iron ruthenium iridium germanide FeRuIrGe [F-43m]; DFT (r2SCAN); shear modulus 80 GPa
sodium praseodymium ruthenium oxide NaPr2RuO6 [P21/c]; DFT (r2SCAN); shear modulus 59.7 GPa; Young's modulus 154 GPa; Poisson ratio 0.29; density 6.36 g/cm³; hydrostatic bulk modulus 123 GPa; universal anisotropy index 0.25
GaY8Se4S3 [R-3m]; DFT (r2SCAN); shear modulus 50.9 GPa; Young's modulus 126 GPa; Poisson ratio 0.24; density 5.33 g/cm³; hydrostatic bulk modulus 81.7 GPa; universal anisotropy index 0.99
hexagonal GeSb2Te4 [R-3m]; r2SCAN+U+rVV10; shear modulus 24 GPa; Young's modulus 59 GPa